First-principles data

With DFT-r2SCAN, we obtain for tetragonal HLi<sub>4</sub>N (space group I4<sub>1</sub>/a) a static dielectric constant of 11. With r2SCAN+rVV10, we obtain for trigonal S<sub>2</sub>TeTl<sub>6</sub> (space group P31m) a static dielectric constant of 29. Calculations on PbZnS2 (space group Pmn21) with DFT-PBEsol yield a static dielectric constant of 14. With r2SCAN+U and HSE06, we obtain for trigonal Ag<sub>2</sub>FeGaO<sub>4</sub> (space group P-3m1) a static dielectric constant of 12. With PBE0, we obtain for monoclinic Na<sub>3</sub>O<sub>6</sub>Sr<sub>2</sub>Ta (space group C2/m) a static dielectric constant of 14. Calculations on half-Heusler AsIrZr with DFT-r2SCAN yield a static dielectric constant of 22. Calculations on tetragonal CrHfNbO<sub>6</sub> (space group P4<sub>2</sub>nm) with r2SCAN+U and HSE06 yield a static dielectric constant of 28. With DFT-r2SCAN, we obtain for cubic BiNbRu (space group F-43m) a static dielectric constant of 39. With DFT-PBEsol, we obtain for orthorhombic HRbS (space group Cmcm) ((001) plane strained biaxially by -2%) a static dielectric constant of 6. With r2SCAN and r2SCAN+rVV10, we obtain for rhombohedral AlGeSe (space group R-3m) a static dielectric constant of 9. With DFT-PBEsol, we obtain for B3P2Sb (space group Imm2) (remark: doubtful) a static dielectric constant of 11. With DFT-r2SCAN, we obtain for monoclinic Bi<sub>3</sub>LaO<sub>12</sub>Ti<sub>3</sub> (space group Pc) a static dielectric constant of 87. Experiment gives Bi3LaO12Ti3 (phase not stated) a static permittivity of 186 (ceramic, at 100 kHz). With DFT-r2SCAN, we obtain for tetragonal CaLa<sub>2</sub>N<sub>6</sub>Ta<sub>2</sub> (space group I4/mmm) a static dielectric constant of 73. With r2SCAN and r2SCAN+rVV10, we obtain for triclinic PS<sub>2</sub>Se<sub>2</sub>Y (space group P-1) a static dielectric constant of 11. With DFT-r2SCAN, we obtain for orthorhombic Cu<sub>3</sub>NbS<sub>2</sub>Te<sub>2</sub> (space group Cmm2) a static dielectric constant of 8. Calculations on monoclinic LaSe<sub>8</sub>Y<sub>3</sub> (space group Cm) with DFT-r2SCAN yield a static dielectric constant of 13. With DFT-r2SCAN, we obtain for orthorhombic FHHgO (space group P2<sub>1</sub>2<sub>1</sub>2<sub>1</sub>) a static dielectric constant of 9. Calculations on monoclinic Al<sub>2</sub>O<sub>5</sub>V (space group C2/c) with r2SCAN, with HSE06's ε∞ yield a static dielectric constant of 18. With DFT-r2SCAN, we obtain for Mg2ZrO4 (space group C2/m) a static dielectric constant of 14. With DFT-r2SCAN, we obtain for orthorhombic SrPbO3 (space group Pnma) a static dielectric constant of 21. Calculations on warwickite-type BMgO<sub>4</sub>Sc with DFT-r2SCAN yield a static dielectric constant of 11. With DFT-PBEsol, we obtain for tetragonal AgAlS<sub>4</sub>Si (space group I-4) a static dielectric constant of 8. Calculations on MgZnO2 (space group Pmc21) with DFT-r2SCAN yield a static dielectric constant of 7. With DFT-PBEsol, we obtain for monoclinic ClInSb<sub>2</sub>Se<sub>4</sub> (space group C2/m) (remark: doubtful) a static dielectric constant of 62. Calculations on cubic BP with DFT-r2SCAN yield a static dielectric constant of 9. Measurements on it find a static permittivity of 11 (cubic, 298 K). With DFT-r2SCAN, we obtain for monoclinic Al<sub>2</sub>S<sub>2</sub>Se<sub>2</sub>Zn (space group C2) a static dielectric constant of 8. With r2SCAN and PBEsol+U, we obtain for CrVS3 (space group P21/m) a static dielectric constant of 17. With DFT-r2SCAN, we obtain for orthorhombic NO<sub>3</sub>Sr<sub>2</sub>Ta (space group Cmcm) (-3.6% (010) biaxial strain, out-of-plane dimension fixed) (remark: doubtful) a static dielectric constant of 41. Calculations on hexagonal GaMnNd<sub>3</sub>S<sub>7</sub> (space group P6<sub>3</sub>) with r2SCAN and HSE06 yield a static dielectric constant of 17.